Calculated properties

Calculations on Cs2TlPu3O12 (C2/m) with r2SCAN+U yield a ⟨q_Bader⟩(Cs) of 0.92 e, a ⟨q_Bader⟩(Tl) of 1.61 e, a ⟨q_Bader⟩(Pu) of 2.75 e and a ⟨q_Bader⟩(O) of -0.97 e.
With hybrid DFT (HSE06), we obtain for Rb2AgCl3F (Immm) a calculated bandgap of 0.00 eV.
With DFT (PBEsol), we obtain for Zr at the Y position (Zr_Y) (site 2 of 2) in Y4ZnC2Bi (P-6m2) (1 in 16) a substitution energy of -0.72 eV.
With DFT (r2SCAN), we obtain for Cd2Si2AsP3 (C2) a second-order elastic constant C46 of 1.2 GPa.
Calculations on La2Sn5 (Cmmm) with DFT (r2SCAN) yield a bare intraband plasma frequency ħω_p of 3.46 eV, a minimum Drude plasma frequency over polarization directions of 2.46 eV, a position of the lowest plasmon resonance of 13.68 eV, a −ε′/ε″ (633 nm) of 0.44, a solar absorptance at zero transmittance of 31 % and a visible transmittance T_vis at a film thickness of 10 nm of 21 %.
Calculations on Nb2V3W (R-3m) with DFT (r2SCAN) yield a ⟨q_Bader⟩(Nb) of 0.67 e, a ⟨q_Bader⟩(V) of 0.13 e and a ⟨q_Bader⟩(W) of -1.71 e.
With Meep, on r2SCAN with the gap of HSE06, we obtain for SrCa6Pd3O12 (C2) (gap: HSE06) a mask ΔBF between two pitches of 10.3 nm and an image contrast of the mask's dense lines of 100 %.
With r2SCANh, we obtain for Ti2ON2 (Ibca) a magnetic moment per atom of 0.00 μ_B/atom.
With DFT (r2SCAN), we obtain for ZrMnGa (Imma) an ε_2^inter(3 eV) of 13 and an ε_2^inter(5 eV) of 9.6.
With DFT (r2SCAN), we obtain for PdGaF6 (P-1) (at 600 K) an ω at 50% κ_ph accumulation (100 nm grains) of 72 1/cm and an ω at 90% κ_ph accumulation (100 nm grains) of 176 1/cm.
Calculations on TiAlN2 (110) (P4/mmm) [rock salt (100)] on top of BeO (10-10) (P6_3mc) with r2SCAN+rVV10 (remark: this method failed a lab check: work of separation) yield an ideal work of separation (W_sep) of 1.19 J/m2.
With r2SCAN+U, we obtain for Rb2CuNiO4 (Fdd2) a T_MF of 4.6 K and a Weiss constant θ of -4.6 K.
Calculations on SmFe2Al (Pmma) with DFT (r2SCAN) (remark: 4f moments left out; the magnetic order is undecided) yield a magnetic moment per atom of 1.04 μ_B/atom.
With DFT (r2SCAN), we obtain for Nb6VPt (Pm-3) a heat of formation of -0.24 eV/atom.
Calculations on FePt3Al (C2/c) with DFT (r2SCAN) yield a calculated band gap including spin-orbit coupling of 0.00 eV.
With DFT (r2SCAN), we obtain for CrN (Immm) a magnetic moment per atom of 0.00 μ_B/atom.